Computed values

Formula; Symmetry; Theory; Remark; Result
AgMoF6; P-1; r2SCAN+U; -; "elastic constant (C45) 1.5 GPa; elastic constant (C46) 2.6 GPa; elastic constant (C56) -3.6 GPa"
SrBi2; P21/m; r2SCAN+rVV10; -; elastic constant (C46) 0.5 GPa
caesium tetrafluoroborate; Pnma; r2SCAN meta-GGA; -; "elastic constant (C11) 28.7 GPa; elastic constant (C12) 15.5 GPa; elastic constant (C13) 11.2 GPa; elastic constant (C22) 22.0 GPa; elastic constant (C23) 8.5 GPa; elastic constant (C33) 28.8 GPa"
Ti2NbC; C2/m; r2SCAN meta-GGA; -; elastic constant (C46) 0.3 GPa
La2CuSn6; Amm2; r2SCAN meta-GGA; -; "elastic constant (C11) 96.4 GPa; elastic constant (C12) 42.3 GPa; elastic constant (C13) 35.5 GPa; elastic constant (C22) 115 GPa; elastic constant (C23) 33.5 GPa; elastic constant (C33) 129 GPa"
barium copper niobate; C2/m; r2SCAN meta-GGA; elastically unstable; "elastic constant (C44) -8.1 GPa; elastic constant (C55) 76.5 GPa; elastic constant (C66) 42.3 GPa; elastic constant (C15) 15.2 GPa; elastic constant (C25) 15.2 GPa; elastic constant (C35) 18.1 GPa"
azurite (Cu3(CO3)2(OH)2); -; r2SCAN meta-GGA; -; "elastic constant (C44) 35.7 GPa; elastic constant (C55) 26.7 GPa; elastic constant (C66) 19.2 GPa; elastic constant (C15) 23.0 GPa; elastic constant (C25) 11.5 GPa; elastic constant (C35) 3.0 GPa"
C8H12MnN10O2; Cc; r2SCAN+rVV10; -; "elastic constant (C11) 17.3 GPa; elastic constant (C12) 21.5 GPa; elastic constant (C13) 11.1 GPa; elastic constant (C22) 67.0 GPa; elastic constant (C23) 21.4 GPa; elastic constant (C33) 28.1 GPa"
Sc8IrGa2; C2/m; r2SCAN meta-GGA; -; elastic constant (C46) 2.4 GPa
α-LiAlH4; P21/c; r2SCAN meta-GGA; -; "elastic constant (C11) 27.4 GPa; elastic constant (C12) 3.2 GPa; elastic constant (C13) 10.6 GPa; elastic constant (C22) 30.5 GPa; elastic constant (C23) 11.4 GPa; elastic constant (C33) 29.5 GPa"
Y6As2TeS3; C2/m; r2SCAN meta-GGA; -; "elastic constant (C11) 192 GPa; elastic constant (C12) 29.5 GPa; elastic constant (C13) 33.8 GPa; elastic constant (C22) 150 GPa; elastic constant (C23) 72.3 GPa; elastic constant (C33) 146 GPa"
Ba3Al10TiO20; C2/m; r2SCAN meta-GGA; -; "elastic constant (C11) 203 GPa; elastic constant (C12) 84.4 GPa; elastic constant (C13) 83.9 GPa; elastic constant (C22) 227 GPa; elastic constant (C23) 103 GPa; elastic constant (C33) 238 GPa"
Ti3Ge; Cmcm; r2SCAN meta-GGA; -; "elastic constant (C11) 173 GPa; elastic constant (C12) 100 GPa; elastic constant (C13) 100 GPa; elastic constant (C22) 180 GPa; elastic constant (C23) 86.6 GPa; elastic constant (C33) 230 GPa"
Mn2Te3; P21/m; r2SCAN meta-GGA; -; "elastic constant (C11) 57.0 GPa; elastic constant (C12) 21.7 GPa; elastic constant (C13) 26.1 GPa; elastic constant (C22) 67.5 GPa; elastic constant (C23) 27.9 GPa; elastic constant (C33) 55.1 GPa"
BaCr4Sb2O12; I4/m; r2SCAN+U; elastically unstable; elastic constant (C16) -32.8 GPa
hilgardite-type Pb2B5O9Br; -; r2SCAN meta-GGA; -; "elastic constant (C44) 60.2 GPa; elastic constant (C55) 51.8 GPa; elastic constant (C66) 19.2 GPa"